Simulation summary

formula; space group; theory; result
MoNi3; P63/mmc; HSE06; "unit cell volume 91.79 Å³; number of formula units Z 2"
MoB3As5; P63mc, #186; r2SCAN; unit cell volume (Z = 2) 277.4 Å³
Cs2CrI4; P21/c, #14; r2SCAN+rVV10; "unit cell volume 641.3 Å³; number of formula units Z 2; volume per atom 45.81 Å³"
AgAlSnS4; C2, #5; r2SCAN; "unit cell volume 1005 Å³; number of formula units Z 6"